{"formula": "SnGe₉", "sg": "Imm2", "case": "neutral Ge monovacancy (V_Ge) (site 5 of 5), Ge-rich case, periodic cell with 30 atoms", "xc": "LDA", "remark": "doubtful: it includes the strain energy of another functional's geometry", "formation energy [eV]": 2.9}
{"formula": "DySbI₆", "sg": "C2", "xc": "r²SCAN+rVV10", "hole mass (at 7° from the normal to the bc plane) [m_e]": 0.80, "hole mass (at 7° from c) [m_e]": 1.5, "hole mass (along b) [m_e]": 1.9}